Computed values

## tetragonal calcium silver copper silicide (CaAgCuSi2) [I-4m2], at 1.5 GPa
r2SCAN+SOC results
volume: 17.3 Å³ per atom

## tetragonal nickel tin silicide (Ni9SnSi2) [P4/mmm]
DFT (r2SCAN) results
volume: 11.1 Å³ per atom